At the r2SCAN level, cubic MgFeAlH₆ (F-43m) shows a total magnetic moment of 0.86 μB/formula unit.

At the r²SCAN+rVV10 level, hexagonal Mn₆NiBi₂ (P-62m) (remark: doubtful) shows a total magnetic moment of 0.44 μB/formula unit.